{"formula": "Ti4Pt", "sg": "R-3m", "xc": "PBEsol", "unit cell volume (hexagonal axes, Z = 3) [Å³]": 233.9}
{"formula": "MgCd₃Te₄", "sg": "Amm2, no. 38", "xc": "HSE06", "volume of the conventional unit cell [Å³]": 558.4, "number of formula units Z": 2}
{"formula": "BaAt₂", "sg": "P-3m1, no. 164", "xc": "HSE06+D3", "cell volume [Å³]": 168.4, "number of atoms in the cell": 3}
{"formula": "ScInSi₂O₇", "sg": "C2, no. 5", "xc": "SevenNet-0 (machine-learned potential)", "unit cell volume [Å³]": 267.2, "number of atoms in the cell": 22, "volume per atom [Å³]": 12.15}
{"formula": "CdFe4O7", "sg": "C2/c", "xc": "PBE+U", "unit cell volume (Z = 4) [Å³]": 689.8, "volume per atom [Å³]": 14.37}
{"formula": "Ca₃SiSe", "sg": "Imma, no. 74", "xc": "r2SCAN", "volume of the conventional unit cell (20 atoms) [Å³]": 618.6}
{"formula": "Mg₂Be(CN₂)₃", "sg": "Pc, no. 7", "xc": "r2SCAN+rVV10", "unit cell volume (24 atoms) [Å³]": 243.4}
{"formula": "GdCuO2", "sg": "R-3m", "xc": "SOGGA11", "volume of the conventional unit cell (hexagonal axes) [Å³]": 196.9, "number of formula units Z": 3, "volume per atom [Å³]": 16.41}
{"formula": "ordered Na₀.₅Li₀.₅GdO₂", "sg": "P2/c, no. 13", "xc": "r2SCAN", "unit cell volume (16 atoms) [Å³]": 220.8, "volume per atom [Å³]": 13.80}
{"formula": "D022 TaAl₃", "xc": "TPSS", "cell volume (Z = 2) [Å³]": 125.6}
{"formula": "ScLaO3", "sg": "R3c", "xc": "SevenNet-0 (machine-learned potential)", "unit-cell volume (hexagonal axes, Z = 6) [Å³]": 414.3}
{"formula": "CdPdAu₆", "sg": "I4/mmm, no. 139", "xc": "PET-MAD-S 1.6 (machine-learned potential)", "cell volume [Å³]": 280.7, "number of atoms in the cell": 16}
{"formula": "HfMoS₄", "sg": "Pm, no. 6", "xc": "HSE06+D3(BJ)", "unit cell volume (Z = 1) [Å³]": 110.6, "volume per atom [Å³]": 18.43}
{"formula": "CsCl-type OsSi", "xc": "PBEsol", "conventional cell volume [Å³]": 25.25, "number of atoms in the cell": 2}
{"formula": "Rh₂Pt₇B", "sg": "R3m, no. 160", "xc": "r2SCAN", "unit cell volume (hexagonal axes) [Å³]": 424.8, "number of formula units Z": 3, "volume per atom [Å³]": 14.16}
{"formula": "CoNiCu", "sg": "P3m1, no. 156", "xc": "PET-OMat-S (machine-learned potential)", "unit cell volume (3 atoms) [Å³]": 33.39}
{"formula": "Cd₂SiGeO₆", "sg": "R-3, no. 148", "xc": "PBEsol", "unit cell volume (hexagonal axes) [Å³]": 294.3, "number of formula units Z": 3}
{"formula": "Ti2Nb3Zn2", "sg": "C2/m", "xc": "r2SCAN", "cell volume [Å³]": 233.2, "number of atoms in the cell": 14}
{"formula": "HgTlAlTe₄", "sg": "I-4, no. 82", "xc": "PBEsol", "unit cell volume (14 atoms) [Å³]": 463.5}
{"formula": "CaGeN₂", "sg": "I-42d, no. 122", "xc": "r2SCAN", "cell volume [Å³]": 211.7, "number of formula units Z": 4}
{"formula": "SrPd2Al3", "sg": "P6/mmm", "xc": "PET-MAD-S 1.6 (machine-learned potential)", "cell volume V (Z = 1) [Å³]": 112.9}
{"formula": "RbZnAlBr6", "sg": "P312", "xc": "r2SCAN+D3(BJ)+SOC", "conventional cell volume (9 atoms) [Å³]": 288.4}
{"formula": "Ca2Ir4ZnSi3", "sg": "P-4m2", "xc": "HSE06", "unit cell volume [Å³]": 168.3, "number of atoms in the cell": 10}
{"formula": "Na₂Zn", "sg": "I4/mcm, no. 140", "xc": "r2SCAN", "volume of the unit cell [Å³]": 313.6, "number of formula units Z": 4}
{"formula": "O3-type KCrO₂", "xc": "r2SCAN+U", "unit cell volume (hexagonal axes, 12 atoms) [Å³]": 144.4}
{"formula": "LiCuAl₂Se₄", "sg": "I-4, no. 82", "xc": "HSE06", "volume of the unit cell (Z = 2) [Å³]": 359.2}
{"formula": "Lu₃PdNi₂", "sg": "P4/mmm, no. 123", "xc": "r2SCAN+rVV10", "unit-cell volume [Å³]": 108.4, "number of atoms in the cell": 6}
{"formula": "CdNi₃F₈", "sg": "R-3, no. 148", "xc": "r2SCAN+U", "volume of the unit cell (hexagonal axes, Z = 3) [Å³]": 396.4}
{"formula": "MgHgTe₂", "sg": "R3m, no. 160", "xc": "r2SCAN+rVV10", "unit cell volume (hexagonal axes) [Å³]": 408.5, "number of formula units Z": 3, "volume per atom [Å³]": 34.04}
{"formula": "ordered Cd₀.₅Zn₀.₅Hf₂O₅", "sg": "Amm2, no. 38", "xc": "PBEsol", "cell volume (32 atoms) [Å³]": 437.9}
{"formula": "Cr3Si-type Mo₃Si", "xc": "RPBE", "volume of the conventional unit cell (Z = 2) [Å³]": 119.7, "volume per atom [Å³]": 14.96}
{"formula": "Hf₄Zr₂In₃C₃", "sg": "C2/c, no. 15", "xc": "r2SCAN", "unit cell volume (48 atoms) [Å³]": 856.8, "volume per atom [Å³]": 17.85}